DFT results

r2SCAN run on Hf5Si3/Si(110), with segregated C finished: interfacial energy = 0.82 J m⁻²
r²SCAN+U run on SrFe2(P2O7)2 (P-1) finished: vibrational free energy at 50 K = 93 meV per atom, vibrational free energy at 100 K = 91 meV per atom, vibrational free energy at 200 K = 84 meV per atom, vibrational free energy at 298 K = 70 meV per atom, vibrational free energy at 600 K = -4 meV per atom, vibrational free energy at 1000 K = -152 meV per atom
r²SCAN+rVV10 shifted to the HSE06 gap run on RbCu2TaTe4 (Ama2) finished: calculated onset energy in excess of the band gap Eg = 0.23 eV, direct absorption edge (α = 10 μm⁻¹) = 2.40 eV, direct-transition absorption coefficient α(589 nm) = 2.8 per μm, ideal solar conversion efficiency of a 0.5 micron thick PV cell without phonon-assisted absorption = 19.9 %
r2SCAN run on tetragonal Zn2Ga6Sn (P4/mmm) finished: unscreened plasma energy of the conduction electrons = 9.60 eV, minimum unscreened plasma energy over polarizations = 8.28 eV, energy of the lowest plasmon mode = 13.48 eV, localised surface plasmon Q factor (−ε1/ε2) for 633 nm light = 2.1, percentage of solar radiation absorbed by an opaque slab = 10 %, VLT (10 nm film) = 9 %
r2SCAN run on orthorhombic ZnGeN2, (001) plane strained biaxially by +2.25% finished: frequency of the lowest Γ-point optical mode (negative values denote imaginary frequencies) = 129.2 cm-1, average ε∞ = 5.647, directionally averaged long-wavelength refractive index = 2.376; vs observed: ZnGeN2 (Pna21): refractive index = 2.34 (film, at 632.8 nm, in the basal plane, TM guided mode, assumed to be n_y)
r2SCAN run on rhombohedral YPt3Al9 (R32) finished: bulk modulus K = 128 GPa
HSE06 run on amorphous SiNO (atomic ratio Si:N:O = 40:40:20), F_O center, avg. over sites (remark: this method missed its lab check in oxides; a learned potential made the glass) finished: 0 → +1 charge transition level above the valence band top, atoms fixed in the relaxed structure of charge state 0 = 1.10 eV, 0 → +1 charge transition level below the conduction band bottom, atoms fixed in the relaxed structure of charge state 0 = 3.59 eV
r²SCAN+U shifted to the HSE06 gap run on MnCrTiO6 (P42nm) finished: calculated onset energy in excess of the band gap Eg = 0.03 eV, direct absorption edge (α = 10 μm⁻¹) = 2.01 eV, direct-transition absorption coefficient α(589 nm) = 12 per μm, ideal solar conversion efficiency of a 0.5 micron thick PV cell without phonon-assisted absorption = 26.4 %
r2SCAN run on monoclinic La3Al4Sn2 (C2/m) finished: Drude plasma energy ħΩ_p = 3.09 eV, rms Fermi velocity ⟨v_F²⟩^(1/2) = 5.40 ×10⁵ m/s, λ × ρ0 = 28.9 ×10⁻¹⁶ Ω m², lowest Drude plasma frequency = 2.59 eV, maximum plasma frequency = 3.38 eV, resistivity × MFP along the best axis = 25.3 ×10⁻¹⁶ Ω m²
r²SCAN+rVV10 run on cubic NbN(100) grown on Li2O(111) (remark: this method failed a lab check: work of separation) finished: separation work = 0.795 J m⁻²
HSE06 run on La2OSeF2 (R-3m), (10-17) surface, ending in F over O, from the bulk band edges finished: surface EA = 1.9 eV
HSE06 run on monoclinic CuHg2InS4 (Cm), (100) plane strained biaxially by -2.4% finished: calculated energy gap = 0.6 eV
mBEEF run on Sr2Zn2P3 (P-1), Pb substituting for P (4-fold site), 1 in 12 (remark: doubtful) finished: net magnetic moment of the simulation cell (spin only) = 0.222 Bohr magnetons, max. atomic spin moment ms = 0.039 Bohr magnetons
r²SCAN+rVV10 run on rhombohedral SrCaTe2 (R-3m), (10-17) surface plane, a half-occupied layer of Ca termination above Te, from the bulk band edges finished: surface EA = 2.6 eV
PET-MAD-S 1.6+D3(BJ) (machine-learned potential) run on Cd2Mg3S3Se2 (Imm2), +1.6% biaxial strain in the (010) plane finished: volume = 25 A^3/atom
r²SCAN shifted to the HSE06 gap run on monoclinic KClO3 finished: principal refractive index at 589 nm (axis inclined 19° to c) = 1.46, real part of the refractive index for E ∥ b at 589 nm = 1.64, principal refractive index at 589 nm (36° from a) = 1.65; vs observed: refractive index = 1.409 (monoclinic, at 589 nm, lower of two listed indices)
G₀W₀@r²SCAN run on Ba2BiInSe5 (Cmc21), on the r2SCAN+rVV10 structure finished: calculated direct gap Eg^dir = 2.37 eV
r²SCAN+rVV10 run on rock-salt HfN (Fm-3m) finished: modulus of rigidity (G) = 168 GPa, elastic modulus = 422 GPa; vs observed: shear modulus = 141 GPa (isotropic average), Young's modulus = 411 GPa (rock salt)
PET-OMAD-S (machine-learned potential) run on trigonal BaMgPd2In2 (P-3m1) finished: enthalpy of formation = -0.6 eV atom⁻¹
r2SCAN run on rhombohedral YAuOS (R-3m) finished: enthalpy of formation = -2.0 eV atom⁻¹
r2SCAN run on Mg4CdS5 (P3m1) finished: electron Fröhlich parameter αe = 1.20, stabilisation energy of the electron polaron = 59 meV, mean LO phonon frequency ωLO = 48 meV
r²SCAN+rVV10 run on monoclinic Cs2CaThS4 (P2/m) finished: enthalpy of formation = -2.1 eV atom⁻¹
r²SCAN + spin-orbit coupling run on C16H14K2N6O5 (C2), electrons (remark: The electrons are so heavy that they may hop rather than move in bands, which the calculation assumes) finished: maximum S²σ/τ at 300 K = 2.8 ×10¹⁰ W/(m K² s), maximum S²σ/τ at 600 K = 3.6 ×10¹⁰ W/(m K² s), maximum S²σ/τ at 900 K = 3.4 ×10¹⁰ W/(m K² s)
HSE06 run on tetragonal KBe4As3 (P4/mmm), Va_Be⁰ center, calculated in a cell of 32 atoms finished: calculated ε(lowest unoccupied) − ε(highest occupied) = 0.000 eV
r²SCAN+rVV10 run on orthorhombic C4H11ClSi (Pna21) finished: K/G = 2.27, longitudinal speed of sound = 3.31 km/s, transverse sound velocity = 1.75 km/s, Debye sound velocity vD = 1.95 km/s, TD = 268 K, κph,min = 0.81 W/(m K)
r2SCAN run on Sc2AlN (P63/mmc) finished: volume = 16 A^3/atom
r2SCAN run on Y2CoSi (Amm2) finished: mean Bader charge on yttrium atoms = 1.54 e, mean Bader charge on cobalt atoms = -1.39 e, mean Bader charge on silicon atoms = -1.69 e
r2SCAN run on orthorhombic Ca3Rh3Zn8 (Immm) finished: spectral reflectance R(λ) at 450 nm = 61 %, spectral reflectance R(λ) at 550 nm = 65 %, spectral reflectance R(λ) at 633 nm = 65 %, spectral reflectance R(λ) at 650 nm = 66 %
r2SCAN run on K4P4O8N4H4·4H2O (P21/c) finished: effective mass of electrons = 0.57 m_0
r2SCAN run on orthorhombic Be2Al2O5 (P2221) finished: enthalpy of formation = -2.8 eV atom⁻¹
r2SCAN run on orthorhombic Mg5MnRh6 (Cmmm) finished: Fermi-level DOS projected onto Mn 3d orbitals (per eV per Mn atom) = 0.43, Fermi-level DOS projected onto Rh 4d orbitals (per eV per Rh atom) = 0.59
BLYP run on rock salt DyAs finished: enthalpy of formation = -1.5 eV atom⁻¹; vs observed: formation enthalpy = -78.1 kcal/mol (NaCl structure)